Calculated properties

compound	symmetry	theory	result
monoclinic SnIr2BaSb	P2_1/m, #11	r2SCAN	imaginary part of the interband dielectric function at 3 eV 7.8; imaginary part of the interband dielectric function at 5 eV 6.9
rhombohedral In3Cu8Hf	R3m, #160	r2SCAN	imaginary part of the interband dielectric function at 3 eV 15; imaginary part of the interband dielectric function at 5 eV 7.6
rhombohedral Ga2Zn2YLa2	R-3m, #166	r2SCAN	imaginary part of the interband dielectric function at 0.5 eV 55; imaginary part of the interband dielectric function at 0.75 eV 56; imaginary part of the interband dielectric function at 1 eV 42; imaginary part of the interband dielectric function at 1.25 eV 32; imaginary part of the interband dielectric function at 1.5 eV 39; imaginary part of the interband dielectric function at 2 eV 26
tetragonal ZnNiV	I4mm, #107	r2SCAN	imaginary part of the interband dielectric function at 0.5 eV 69; imaginary part of the interband dielectric function at 0.75 eV 45; imaginary part of the interband dielectric function at 1 eV 32; imaginary part of the interband dielectric function at 1.25 eV 29; imaginary part of the interband dielectric function at 1.5 eV 24; imaginary part of the interband dielectric function at 2 eV 22